When monoclinic In2Ga (C2/m, no. 12) is calculated with r2SCAN, the minimum In–In interatomic distance is 3.05 Å and the nearest-neighbour bond length d(In–Ga) is 3.08 Å. We ran r2SCAN on tetragonal PdCuAs (I4mm, no. 107) and found that its nearest-neighbour bond length d(Cu–As) is 2.47 Å and its nearest-neighbour bond length d(Pd–Cu) is 2.61 Å. When orthorhombic CaLa2Ni2 (Cmmm, no. 65) is calculated with r2SCAN, the minimum Ni–Ni interatomic distance is 2.67 Å, the nearest-neighbour bond length d(La–Ni) is 2.92 Å and the nearest-neighbour bond length d(Ca–Ni) is 3.32 Å. When Na3TlBr6 (P21/c) is calculated with r2SCAN+rVV10, the nearest-neighbour bond length d(Tl–Br) is 2.73 Å and the nearest-neighbour bond length d(Na–Br) is 2.86 Å.